Calculated properties

Within r²SCAN, Zr5C3N2 [No. 166] is found to have a Zr 4d orbital occupancy per atom of 2.6, a band center ε_4d − EF of occupied Zr states of -3.82 eV, a C 2p orbital occupancy per atom of 3.3, a band center ε_2p − EF of occupied C states of -3.21 eV, a N 2p orbital occupancy per atom of 4.2 and a band center ε_2p − EF of occupied N states of -4.64 eV.
WBi2O6 [No. 41] was studied in r2SCAN+rVV10, where its electron band mass equals 1.48 m_0.
Within r²SCAN, FePt9Ga2 [P4/mmm] is found to have a plasma frequency ωp of 3.82 eV, a √⟨v_F²⟩ of 3.65 ×10⁵ m/s, an interconnect figure of merit ρλ of 13.1 ×10⁻¹⁶ Ω m², an ωp,min of 3.47 eV, a maximum plasma energy ħω_p of 3.99 eV and a product of resistivity and electron mean free path along the most favourable axis of 12.1 ×10⁻¹⁶ Ω m².
Within r²SCAN, PtK3H5 [No. 127] is found to have a one-dimensional rms displacement of K atoms at 0 K of 0.069 Å, a one-dimensional rms displacement of Pt atoms at 0 K of 0.041 Å and a one-dimensional rms displacement of H atoms at 0 K of 0.165 Å.
Within r²SCAN, Ir3Rh4Mn2 [No. 12] is found to have a Mn 3d orbital occupancy per atom of 5.5, a band center ε_3d − EF of occupied Mn states of -2.98 eV, a Rh 4d orbital occupancy per atom of 8.2, a band center ε_4d − EF of occupied Rh states of -3.08 eV, an Ir 5d orbital occupancy per atom of 7.9 and a band center ε_5d − EF of occupied Ir states of -3.52 eV.
Within r²SCAN, Pt4Rh3 [No. 71] is found to have an E_f of -0.02 eV atom⁻¹.
Within r2SCAN+rVV10, the Zr5Te8(11-1) surface [No. 12] (terminated by 2 Te over Zr2Te2) is found to have a Δz of surface Te (positive away from the slab center) of 0.14 Å.
TlAuCl2F2 [C2/c] was studied in r2SCAN + SOC, where its valence-band spin splitting equals 0.00 meV, its α (VB spin splitting) equals 0.00 eV Å, its conduction-band spin splitting equals 0.00 meV and its spin-splitting coefficient αCB equals 0.00 eV Å.